Within r2SCAN+rVV10, xilingolite (Pb3Bi2S6) is found to have a per-atom electron population of the occupied S(3p) states of 4.7 and a S 3p-band center vs. VBM (occupied states) of -2.47 eV.